First-principles data

At the LDA level, K6OSe2 (space group P-3m1) (+4.5% shear strain between [1-100] and [0001]) shows a theoretical Eg (direct) of 1.409 eV.
At the DD-PBE0 level, ordered Hf0.5Ti0.5SiO4 (space group C222) (-0.75% axial strain in the [010] direction) shows a theoretical Eg (direct) of 4.771 eV.
At the r2SCAN+D3(BJ) level, Sr4OSe3 (space group Pmmm) shows a theoretical Eg (direct) of 2.254 eV.
At the HISS level, C10H4I2N4S4 (space group P21/c) shows a theoretical Eg (direct) of 1.644 eV and a hole effective mass (harmonic mean over directions) of 0.805 m_e.